Simulation summary

| crystal | symmetry | case | functional | remark | result |
|---|---|---|---|---|---|
| tetragonal In(101)/orthorhombic Cu2MgSiS4(010) | - | - | r²SCAN+rVV10 | - | minimum interfacial distance 2.70 Å; dipole-induced potential shift at the interface -0.398 eV |
| Yb2(C3H2O6)3·6H2O | R32 | - | r²SCAN+rVV10 | - | spontaneous magnetization 0.044 T |
| L10 NiPt | P4/mmm | - | HSE | without LO-TO splitting | highest-frequency Γ mode without LO–TO splitting 225 cm⁻¹ |
| AuCaSb | P63/mmc | - | r²SCAN | - | interband ε2 at 3 eV 15; interband ε2 at 5 eV 5.9 |
| C4MoTa4 | I4/m | - | PET-MAD-S 1.6 (machine-learned potential) | - | isotropic shear modulus μ (Hill approximation) 109.4 GPa; E_VRH 285.1 GPa; second-order elastic constant C11 433.7 GPa; second-order elastic constant C12 191.6 GPa; second-order elastic constant C13 97.26 GPa; second-order elastic constant C33 531.8 GPa |
| Sc2SeTe2 | Cmc21 | - | r²SCAN+rVV10 | - | magnetic moment per atom 0.00 μ_B/atom |
| GeTi3 | Pmmn | - | r²SCAN | - | reflectivity (450 nm) 49 %; reflectivity (550 nm) 54 %; reflectivity (633 nm) 55 %; reflectivity (650 nm) 56 % |
| CuTaO3 | R-3c | element: O, hole: whole | r²SCAN, with a whole hole | - | O K-edge energy at the first inflection point (full core hole) 531.5 eV; photon energy of the first O K-edge NEXAFS peak (FCH) 532.0 eV; absorption cross-section at the first O K-edge peak with a full core hole 0.885 Mb; photon energy of the most intense O 1s NEXAFS resonance with a full core hole 537.0 eV |